First-principles data

We ran DFT (r2SCAN) on ErCmS3 (Cmcm) and found that its NN Er–S separation is 2.64 angstrom and its minimum Cm–S interatomic distance is 2.75 angstrom.